When the point defect V_O in scheelite-type SrMoO4 is calculated with r2SCAN with HSE06 band edges (remark: further charges may be stable), the zero-phonon energy for electron capture at a centre of charge +2 is 2.90 eV, the lattice relaxation energy for electron capture by the +2 charge state is 1.37 eV, the mean energy of the phonons coupled to electron capture by a center of charge +2 is 52 meV, the Huang–Rhys factor (lower bound) for electron capture in the +2 charge state is 26.4, the classical barrier for electron capture by multiphonon emission at a center of charge +2 is 0.43 eV and the photoluminescence peak energy for radiative recombination of a conduction-band electron with the defect in charge state +2 is 1.53 eV.
When the point defect Bi_Zr in baddeleyite (ZrO2) is calculated with r2SCAN with HSE06 band edges (remark: further charges may be stable), the zero-phonon energy for electron capture at a centre of charge +1 is 3.20 eV, the lattice relaxation energy for electron capture by the +1 charge state is 0.95 eV, the mean energy of the phonons coupled to electron capture by a center of charge +1 is 76 meV, the Huang–Rhys factor (lower bound) for electron capture in the +1 charge state is 12.4, the classical barrier for electron capture by multiphonon emission at a center of charge +1 is 1.34 eV and the photoluminescence peak energy for radiative recombination of a conduction-band electron with the defect in charge state +1 is 2.26 eV.
When the point defect H_i in SrSnF6 (Fm-3m, no. 225) is calculated with r2SCAN with HSE06 band edges, the no-phonon line energy for hole trapping by the defect in charge state -1 is 5.83 eV, the relaxation energy for hole capture in charge state -1 is 3.23 eV, the PL peak position for radiative hole capture by the -1 charge state is 2.60 eV and the emission FWHM at 300 K for hole capture in charge state -1 is 1.08 eV.
When the point defect Ge_S in GeS (P21/m, no. 11) is calculated with r2SCAN+rVV10 with HSE06 band edges (remark: further charges may be stable; The perfect crystal gains by a distortion that a defect or a carrier set off in another calculation, so it is probably unstable at 0 K, and these numbers are for the undistorted form), the no-phonon line energy for hole trapping by the defect in charge state -2 is 0.25 eV, the relaxation energy for hole capture in charge state -2 is 0.20 eV, the ⟨ħω⟩ (h⁺ capture, initial q = -2) is 20 meV, the lower bound to the Huang-Rhys S factor for hole capture at a centre in charge state -2 is 9.9 and the classical hole capture barrier from the configuration coordinate diagram (initial charge -2) is 0.00 eV.
We ran DD-RSH-CAM on Mg on Si's site in β-Si3N4 (P63/m) (remark: further charges may be stable) and found that its zero-phonon energy for electron capture at a centre of charge -1 is 4.65 eV, its lattice relaxation energy for electron capture by the -1 charge state is 1.03 eV, its mean energy of the phonons coupled to electron capture by a center of charge -1 is 92 meV, its Huang–Rhys factor (lower bound) for electron capture in the -1 charge state is 11.2, its classical barrier for electron capture by multiphonon emission at a center of charge -1 is 3.18 eV and its photoluminescence peak energy for radiative recombination of a conduction-band electron with the defect in charge state -1 is 3.62 eV.
When N on S's site in ZrS3 (P21/m) (site 2e at 0.63 0.25 0.83) is calculated with r2SCAN+rVV10 with HSE06 band edges, the no-phonon line energy for hole trapping by the defect in charge state -1 is 1.25 eV, the relaxation energy for hole capture in charge state -1 is 0.47 eV, the ⟨ħω⟩ (h⁺ capture, initial q = -1) is 41 meV, the lower bound to the Huang-Rhys S factor for hole capture at a centre in charge state -1 is 11.4, the classical hole capture barrier from the configuration coordinate diagram (initial charge -1) is 0.33 eV and the PL peak position for radiative hole capture by the -1 charge state is 0.79 eV.
When the point defect V_Ga in wurtzite GaN is calculated with HSE06 hybrid DFT, the zero-phonon energy for electron capture at a centre of charge 0 is 1.65 eV, the lattice relaxation energy for electron capture by the 0 charge state is 0.49 eV, the mean energy of the phonons coupled to electron capture by a center of charge 0 is 47 meV, the Huang–Rhys factor (lower bound) for electron capture in the 0 charge state is 10.5 and the photoluminescence peak energy for radiative recombination of a conduction-band electron with the defect in charge state 0 is 1.16 eV.
When the point defect Cl_O in xenotime TbPO4 is calculated with r2SCAN with HSE06 band edges, the no-phonon line energy for hole trapping by the defect in charge state -1 is 4.12 eV, the relaxation energy for hole capture in charge state -1 is 1.84 eV, the ⟨ħω⟩ (h⁺ capture, initial q = -1) is 73 meV, the lower bound to the Huang-Rhys S factor for hole capture at a centre in charge state -1 is 25.3, the classical hole capture barrier from the configuration coordinate diagram (initial charge -1) is 0.71 eV and the PL peak position for radiative hole capture by the -1 charge state is 2.29 eV.
When the point defect H_i in Sr3ZnPdO6 (R-3c, no. 167) is calculated with r2SCAN with HSE06 band edges, the no-phonon line energy for hole trapping by the defect in charge state 0 is 2.47 eV, the relaxation energy for hole capture in charge state 0 is 1.10 eV, the ⟨ħω⟩ (h⁺ capture, initial q = 0) is 53 meV, the lower bound to the Huang-Rhys S factor for hole capture at a centre in charge state 0 is 20.6, the classical hole capture barrier from the configuration coordinate diagram (initial charge 0) is 0.43 eV and the PL peak position for radiative hole capture by the 0 charge state is 1.37 eV.
We ran r2SCAN with HSE06 band edges on a Dy-on-Cu substitution in BaCu<sub>2</sub>O<sub>2</sub> (#141) (remark: further charges may be stable) and found that its no-phonon line energy for hole trapping by the defect in charge state +1 is 1.69 eV, its relaxation energy for hole capture in charge state +1 is 0.39 eV, its ⟨ħω⟩ (h⁺ capture, initial q = +1) is 43 meV, its lower bound to the Huang-Rhys S factor for hole capture at a centre in charge state +1 is 8.9, its classical hole capture barrier from the configuration coordinate diagram (initial charge +1) is 1.10 eV and its PL peak position for radiative hole capture by the +1 charge state is 1.30 eV.
We ran r2SCAN with HSE06 band edges on the point defect Li_Mg in Mg2ZnSe2S (Cmc21, no. 36) (remark: further charges may be stable) and found that its zero-phonon energy for electron capture at a centre of charge 0 is 2.59 eV, its lattice relaxation energy for electron capture by the 0 charge state is 0.65 eV, its mean energy of the phonons coupled to electron capture by a center of charge 0 is 27 meV, its Huang–Rhys factor (lower bound) for electron capture in the 0 charge state is 24.6, its classical barrier for electron capture by multiphonon emission at a center of charge 0 is 1.44 eV and its photoluminescence peak energy for radiative recombination of a conduction-band electron with the defect in charge state 0 is 1.94 eV.
We ran r2SCAN+rVV10 with HSE06 band edges on the point defect Na_Ba in rock-salt BaS (Fm-3m, no. 225) and found that its zero-phonon energy for electron capture at a centre of charge 0 is 2.56 eV, its lattice relaxation energy for electron capture by the 0 charge state is 0.50 eV, its mean energy of the phonons coupled to electron capture by a center of charge 0 is 20 meV, its Huang–Rhys factor (lower bound) for electron capture in the 0 charge state is 25.1, its classical barrier for electron capture by multiphonon emission at a center of charge 0 is 2.11 eV and its photoluminescence peak energy for radiative recombination of a conduction-band electron with the defect in charge state 0 is 2.06 eV.
When the point defect Ta_Ti in ZnTiF6 (R-3, no. 148) is calculated with r2SCAN with HSE06 band edges (remark: further charges may be stable; Its formation energy is below zero at every Fermi level, so either the crystal takes up this defect in bulk, or a competing phase that would limit it isn't listed), the no-phonon line energy for hole trapping by the defect in charge state 0 is 4.91 eV, the relaxation energy for hole capture in charge state 0 is 1.14 eV, the ⟨ħω⟩ (h⁺ capture, initial q = 0) is 66 meV, the lower bound to the Huang-Rhys S factor for hole capture at a centre in charge state 0 is 17.3, the classical hole capture barrier from the configuration coordinate diagram (initial charge 0) is 3.10 eV and the PL peak position for radiative hole capture by the 0 charge state is 3.76 eV.
We ran r2SCAN with HSE06 band edges on interstitial Li in Nb2O2(SO4)3 (Pna21) and found that its no-phonon line energy for hole trapping by the defect in charge state 0 is 3.87 eV, its relaxation energy for hole capture in charge state 0 is 0.47 eV, its ⟨ħω⟩ (h⁺ capture, initial q = 0) is 108 meV, its lower bound to the Huang-Rhys S factor for hole capture at a centre in charge state 0 is 4.3, its classical hole capture barrier from the configuration coordinate diagram (initial charge 0) is 6.24 eV and its PL peak position for radiative hole capture by the 0 charge state is 3.41 eV.
We ran r2SCAN with HSE06 band edges on the point defect Mg_In in Ca3In2Si3O12 garnet (remark: further charges may be stable) and found that its zero-phonon energy for electron capture at a centre of charge 0 is 4.14 eV, its lattice relaxation energy for electron capture by the 0 charge state is 1.36 eV, its mean energy of the phonons coupled to electron capture by a center of charge 0 is 68 meV, its Huang–Rhys factor (lower bound) for electron capture in the 0 charge state is 20.0, its classical barrier for electron capture by multiphonon emission at a center of charge 0 is 1.42 eV and its photoluminescence peak energy for radiative recombination of a conduction-band electron with the defect in charge state 0 is 2.78 eV.
When the point defect H_i in MgBeSn2P4 (I-4, no. 82) is calculated with r2SCAN with HSE06 band edges, the no-phonon line energy for hole trapping by the defect in charge state -1 is 0.97 eV, the relaxation energy for hole capture in charge state -1 is 0.34 eV, the ⟨ħω⟩ (h⁺ capture, initial q = -1) is 31 meV, the lower bound to the Huang-Rhys S factor for hole capture at a centre in charge state -1 is 10.9, the classical hole capture barrier from the configuration coordinate diagram (initial charge -1) is 0.30 eV and the PL peak position for radiative hole capture by the -1 charge state is 0.63 eV.
When the point defect Si_As in SbO(AsO4) (P212121, no. 19) is calculated with r2SCAN with HSE06 band edges (remark: further charges may be stable), the zero-phonon energy for electron capture at a centre of charge 0 is 2.44 eV, the lattice relaxation energy for electron capture by the 0 charge state is 1.33 eV, the mean energy of the phonons coupled to electron capture by a center of charge 0 is 68 meV, the Huang–Rhys factor (lower bound) for electron capture in the 0 charge state is 19.4, the classical barrier for electron capture by multiphonon emission at a center of charge 0 is 0.23 eV and the photoluminescence peak energy for radiative recombination of a conduction-band electron with the defect in charge state 0 is 1.11 eV.
When O vacancy in MgAl2O4 spinel (Fd-3m) is calculated with r2SCAN with HSE06 band edges (remark: further charges may be stable), the zero-phonon energy for electron capture at a centre of charge +2 is 3.76 eV and the mean energy of the phonons coupled to electron capture by a center of charge +2 is 64 meV.
When the point defect v_Ba in BaV8O21 (P-1, no. 2) is calculated with r2SCAN with HSE06 band edges (remark: further charges may be stable), the no-phonon line energy for hole trapping by the defect in charge state +1 is 1.39 eV and the classical hole capture barrier from the configuration coordinate diagram (initial charge +1) is 0.09 eV.
We ran r2SCAN with HSE06 band edges on the point defect Al_Mg in BiMg2O2(PO4) (Pnma, no. 62) (direct coordinates 0.4 0.25 0.19, Wyckoff symbol 4c) (remark: further charges may be stable) and found that its no-phonon line energy for hole trapping by the defect in charge state 0 is 3.90 eV, its relaxation energy for hole capture in charge state 0 is 1.42 eV, its ⟨ħω⟩ (h⁺ capture, initial q = 0) is 43 meV, its lower bound to the Huang-Rhys S factor for hole capture at a centre in charge state 0 is 33.4, its classical hole capture barrier from the configuration coordinate diagram (initial charge 0) is 1.08 eV and its PL peak position for radiative hole capture by the 0 charge state is 2.48 eV.
When the point defect Zr_La in La2MgZnTe5 (Cmc21, no. 36) (Wyckoff site 4a, x = 0, y = 0.13, z = 0.38) is calculated with r2SCAN+rVV10 with HSE06 band edges, the no-phonon line energy for hole trapping by the defect in charge state 0 is 0.98 eV, the relaxation energy for hole capture in charge state 0 is 0.21 eV, the ⟨ħω⟩ (h⁺ capture, initial q = 0) is 16 meV and the PL peak position for radiative hole capture by the 0 charge state is 0.77 eV.
We ran r2SCAN with HSE06 band edges on the point defect Al_Ge in Hf3GeO8 (I-42m, no. 121) and found that its zero-phonon energy for electron capture at a centre of charge 0 is 5.49 eV, its lattice relaxation energy for electron capture by the 0 charge state is 1.74 eV, its mean energy of the phonons coupled to electron capture by a center of charge 0 is 49 meV, its Huang–Rhys factor (lower bound) for electron capture in the 0 charge state is 35.3, its classical barrier for electron capture by multiphonon emission at a center of charge 0 is 2.01 eV and its photoluminescence peak energy for radiative recombination of a conduction-band electron with the defect in charge state 0 is 3.75 eV.
We ran r2SCAN with HSE06 band edges on Ru on C's site in 3C-SiC (F-43m) (remark: further charges may be stable) and found that its zero-phonon energy for electron capture at a centre of charge +2 is 1.46 eV, its lattice relaxation energy for electron capture by the +2 charge state is 0.38 eV, its mean energy of the phonons coupled to electron capture by a center of charge +2 is 66 meV, its Huang–Rhys factor (lower bound) for electron capture in the +2 charge state is 5.7 and its classical barrier for electron capture by multiphonon emission at a center of charge +2 is 0.78 eV.
We ran HSE06 hybrid DFT on the point defect Si_S in zinc-blende ZnS (F-43m, no. 216) and found that its no-phonon line energy for hole trapping by the defect in charge state -1 is 1.82 eV, its relaxation energy for hole capture in charge state -1 is 0.47 eV, its ⟨ħω⟩ (h⁺ capture, initial q = -1) is 24 meV, its lower bound to the Huang-Rhys S factor for hole capture at a centre in charge state -1 is 19.3, its classical hole capture barrier from the configuration coordinate diagram (initial charge -1) is 0.98 eV and its PL peak position for radiative hole capture by the -1 charge state is 1.35 eV.
When the point defect V_O in BaZn(CO3)F2 (P63/m, no. 176) is calculated with r2SCAN with HSE06 band edges (remark: further charges may be stable), the zero-phonon energy for electron capture at a centre of charge +2 is 4.13 eV, the lattice relaxation energy for electron capture by the +2 charge state is 3.45 eV, the mean energy of the phonons coupled to electron capture by a center of charge +2 is 26 meV, the Huang–Rhys factor (lower bound) for electron capture in the +2 charge state is 131.6 and the classical barrier for electron capture by multiphonon emission at a center of charge +2 is 0.03 eV.
We ran HSE06 hybrid DFT on the point defect Nb_Hf in ordered Hf0.75Ti0.25O2 (P-1, no. 2) (crystallographic site 2i, (x, y, z) = (0.22, 0.79, 0.77)) (remark: further charges may be stable) and found that its no-phonon line energy for hole trapping by the defect in charge state 0 is 3.75 eV, its relaxation energy for hole capture in charge state 0 is 0.81 eV, its ⟨ħω⟩ (h⁺ capture, initial q = 0) is 82 meV, its lower bound to the Huang-Rhys S factor for hole capture at a centre in charge state 0 is 9.9, its classical hole capture barrier from the configuration coordinate diagram (initial charge 0) is 2.68 eV and its PL peak position for radiative hole capture by the 0 charge state is 2.94 eV.
When the point defect Sb_Sn in stannite-type Cu2ZnSnS4 is calculated with r2SCAN with HSE06 band edges, the no-phonon line energy for hole trapping by the defect in charge state 0 is 0.61 eV, the relaxation energy for hole capture in charge state 0 is 0.18 eV, the ⟨ħω⟩ (h⁺ capture, initial q = 0) is 30 meV, the lower bound to the Huang-Rhys S factor for hole capture at a centre in charge state 0 is 5.8, the classical hole capture barrier from the configuration coordinate diagram (initial charge 0) is 0.27 eV and the PL peak position for radiative hole capture by the 0 charge state is 0.44 eV.
When the point defect N_O in ordered Sn0.25Ge0.75O2 (Immm, no. 71) (crystallographic position 4j, x/a = 0.5, y/b = 0, z/c = 0.31) is calculated with HSE06 hybrid DFT, the no-phonon line energy for hole trapping by the defect in charge state -1 is 2.17 eV, the relaxation energy for hole capture in charge state -1 is 1.26 eV, the ⟨ħω⟩ (h⁺ capture, initial q = -1) is 65 meV, the lower bound to the Huang-Rhys S factor for hole capture at a centre in charge state -1 is 19.5, the classical hole capture barrier from the configuration coordinate diagram (initial charge -1) is 0.16 eV and the PL peak position for radiative hole capture by the -1 charge state is 0.91 eV.
When the point defect O_i in TmMoO4F (C2/m, no. 12) is calculated with r2SCAN with HSE06 band edges (remark: further charges may be stable), the no-phonon line energy for hole trapping by the defect in charge state -2 is 2.99 eV and the classical hole capture barrier from the configuration coordinate diagram (initial charge -2) is 0.32 eV.
We ran r2SCAN with HSE06 band edges on the point defect V_Sn in Ta2RuPtSn2 (I-42d, no. 122) (remark: further charges may be stable) and found that its zero-phonon energy for electron capture at a centre of charge +1 is 0.83 eV, its lattice relaxation energy for electron capture by the +1 charge state is 0.10 eV, its photoluminescence peak energy for radiative recombination of a conduction-band electron with the defect in charge state +1 is 0.73 eV and its photoluminescence linewidth at 300 K for recombination of a conduction-band electron with the defect in charge state +1 is 0.17 eV.
When Fe on Ti's site in α-TiNBr (Pmmn) is calculated with r2SCAN+rVV10 with HSE06 band edges (remark: further charges may be stable), the no-phonon line energy for hole trapping by the defect in charge state -1 is 0.82 eV, the relaxation energy for hole capture in charge state -1 is 0.48 eV, the ⟨ħω⟩ (h⁺ capture, initial q = -1) is 60 meV, the lower bound to the Huang-Rhys S factor for hole capture at a centre in charge state -1 is 8.1 and the classical hole capture barrier from the configuration coordinate diagram (initial charge -1) is 0.06 eV.
When N on F's site in Ba3NF3 (P21/m) (site 2e at 0.01 0.25 0.11) is calculated with r2SCAN with HSE06 band edges (remark: further charges may be stable), the zero-phonon energy for electron capture at a centre of charge -1 is 1.28 eV.